Computed values

Task: estimate the r2SCAN result for Zr6MoIr5 (Cmmm).
Answer: formation energy -0.80 eV per atom

Q: What does r2SCAN give for the 193Ir Mössbauer spectrum of IrPtZn6 (Pmm2)?
A: The isomer shift against Ir metal (Ir) is -0.45 mm/s.

Q: What does HSE06 give for MgAl2Te2O10 (P42/mnm)?
A: The calculated least direct gap is 3.34 eV.

Task: estimate the r²SCAN+rVV10 result for TaV3Se8 (P-6m2).
Answer: sizes of spin moments (with spin-orbit coupling, Ta) 0.30 μB, sizes of spin moments (with spin-orbit coupling, V) 1.08 μB and net spin moment (with spin-orbit coupling) 1.64 μB per formula unit

Q: What does revPBE0+SOC give for ThCdNAs (R-3m)?
A: The bulk modulus is 89 GPa.

Task: estimate the SCAN+rVV10 result for LaSbS2F2 (Pmn21).
Answer: calculated smallest direct gap 2.062 eV

Q: What does PBEsol give for ordered Ba0.25Ca0.75ZnGe (C2/m) (uniaxial strain ∥ [001]: -1.6%) (remark: without LO-TO splitting)?
A: The highest zone-center phonon frequency is 245 cm⁻¹.

Task: estimate the r2SCAN result for Ti9Co2Ru18B8 (P4/mbm).
Answer: mean Bader charge (Ti) 1.49 e, mean Bader charge (Co) 0.36 e, mean Bader charge (Ru) -0.67 e and mean Bader charge (B) -0.25 e